Calculated properties

DFT-r2SCAN gives Pd3Zn5 [Fmmm, no. 69] a calculated band-gap energy of 0.00 eV.
r²SCAN+rVV10 predicts that La4Sb2N [I4/mmm, no. 139] has an unscreened Drude plasma energy of 2.86 eV, a lowest bare plasma energy over all polarisations of 2.36 eV, a lowest-energy plasmon of 12.23 eV, a total solar absorptance of an opaque surface of 60 %, a visible light transmittance of a 10 nm film of 46 % and a spectral width of the hyperbolic regime of 0.00 eV.